Computed values

formula, symmetry, theory, remark, total spin moment per formula unit [μB]
Tm3Co11B4, P6/mmm, r²SCAN, 4f moments left out; the magnetic order is undecided, 10.52
ScZr, Pmma, r2SCAN+rVV10, -, 0.00
LiCe5Te8, C2, r2SCAN+rVV10, -, 1.00
Cd2Mn3O8, C2/m, r²SCAN, -, 0.00
NiO2, Pnnm, PBE, -, 0.00
Fe4Al4Si, P4/m, r²SCAN, -, 0.00
Bi2NiGeO6, R3, r²SCAN, -, 0.00
Th2S3, Pnma, RPBE, -, 0.00
TiCo2Mn, Fm-3m, revPBE, -, 4.86
YHfFe4, F-43m, PBEsol, -, 6.06
CuCrTe2, R-3m, WC, another spin order may be lower, 3.01
Zn2Al2TaN5, Cmc21, r²SCAN, -, 0.00
Pr3RuSi3, C2/m, r²SCAN, 4f moments left out, 0.00
GdZnAsO, R-3m, r²SCAN, another spin order may be lower, 7.0
In3Te2S, Imm2, r²SCAN, -, 0.00
Hf2Cd3In2Sn, Pmmm, r²SCAN, -, 0.00